Computed values

Crystal & Space group & Method & Result \\
\hline
Ca2V3O8 & C2/m & HSE06 with independent particles, at long wavelengths & HSE06 independent-particle birefringence in the long-wavelength limit 0.290; long-wavelength refractive index (HSE06-IPA) 2.08 \\
C$_{16}$H$_{14}$N$_8$S$_2$ & P2$_1$/c, no. 14 & r2SCAN+rVV10 & number of 2p electrons per carbon atom in filled states 2.8; DOS-weighted average of E − E$_{VBM}$ over occupied C 2p states -4.82 eV; number of 1s electrons per hydrogen atom in filled states 0.7; DOS-weighted average of E − E$_{VBM}$ over occupied H 1s states -5.64 eV; number of 2p electrons per nitrogen atom in filled states 3.2; DOS-weighted average of E − E$_{VBM}$ over occupied N 2p states -4.64 eV \\